Computed values

hybrid DFT (HSE06) predicts that Ba4NaAgLi2Te4F4 [I-42m] has a unit cell volume of 820.8 Å³ and a number of formula units Z of 2. r2SCAN+rVV10 predicts that LaTlGeCl6 [P3] has a unit-cell volume of 230.5 Å³ and a number of formula units Z of 1. DFT-PBE predicts that Mo3W [R-3m] has a unit cell volume (hexagonal axes) of 190.9 Å³ and a number of formula units Z of 3. DFT (r2SCAN) gives Al2Ag2Ba [I4/mmm] a conventional cell volume (Z = 2) of 239.4 Å³. PET-OMat-S (machine-learned potential) gives Sn2CuCoNb2 [P3m1] a volume of the unit cell (Z = 1) of 103.4 Å³ and a volume per atom of 17.24 Å³. DFT (r2SCAN) gives HgCd3S4 [R3m] a conventional cell volume (hexagonal axes) of 613.1 Å³, a number of atoms in the cell of 24 and a volume per atom of 25.55 Å³. DFT (r2SCAN) gives ordered Rb0.25K0.25Na0.5Te [P-6m2] a unit cell volume (8 atoms) of 319.2 Å³. HISS gives ZrRh2Ga [I4/mmm] a conventional cell volume of 122.1 Å³, a number of formula units Z of 2 and a volume per atom of 15.26 Å³.